{"compound": "TaHfB₂", "space_group": "No. 38", "method": "r2SCAN+rVV10", "conventional cell volume [Å³]": 95.44, "number of formula units Z": 2}
{"compound": "Ir₂ZnSe₄", "space_group": "No. 227", "method": "DFT-LDA", "conventional cell volume [Å³]": 1122, "number of atoms in the cell": 56}
{"compound": "GaAl2PAs2", "space_group": "P3m1", "method": "DFT-LDA", "conventional cell volume (Z = 1) [Å³]": 130.7, "volume per atom [Å³]": 21.78}
{"compound": "Nb3Ta2Mo2", "space_group": "R-3m", "method": "GGA-PBEsol", "conventional cell volume (hexagonal axes) [Å³]": 352.9, "number of formula units Z": 3}
{"compound": "NbBiSr₂O₆", "space_group": "No. 123", "method": "GGA-PBEsol", "conventional cell volume (10 atoms) [Å³]": 149.9}
{"compound": "AgNi₃Fe", "space_group": "No. 63", "method": "EAM (force field)", "conventional cell volume (Z = 4) [Å³]": 252.5}
{"compound": "rutile RuO₂", "method": "PET-OMat-S (machine-learned potential)", "conventional cell volume (Z = 2) [Å³]": 63.69, "volume per atom [Å³]": 10.62}
{"compound": "CaGe₃Br₈", "space_group": "No. 166", "method": "r2SCAN+rVV10", "conventional cell volume (hexagonal axes, 36 atoms) [Å³]": 1080}
{"compound": "Pt₂RhSc", "space_group": "No. 123", "method": "GGA-PBEsol", "conventional cell volume (Z = 1) [Å³]": 60.36}
{"compound": "Cs2AuCuO2", "space_group": "C2/m", "method": "GGA-PBEsol", "conventional cell volume (Z = 2) [Å³]": 329.4}
{"compound": "SrCoMoN3", "space_group": "Pna21", "method": "r²SCAN", "conventional cell volume (Z = 4) [Å³]": 334.1}
{"compound": "AlInGa2PSb3", "space_group": "P1", "method": "r²SCAN", "conventional cell volume (8 atoms) [Å³]": 225.7, "volume per atom [Å³]": 28.21}
{"compound": "Sn₃Rh₂RuMg₃", "space_group": "No. 189", "method": "r2SCAN+D3(BJ)-ATM", "conventional cell volume (Z = 1) [Å³]": 159.2, "volume per atom [Å³]": 17.69}
{"compound": "HfZrO₄", "space_group": "No. 12", "method": "MACE-MPA-0 (machine-learned potential)", "conventional cell volume [Å³]": 351.1, "number of formula units Z": 4, "volume per atom [Å³]": 14.63}
{"compound": "CoGeS", "space_group": "No. 4", "method": "r²SCAN", "conventional cell volume (Z = 4) [Å³]": 171.7}
{"compound": "SbSe₂", "space_group": "No. 164", "method": "r2SCAN+rVV10", "conventional cell volume (Z = 1) [Å³]": 79.62, "volume per atom [Å³]": 26.54}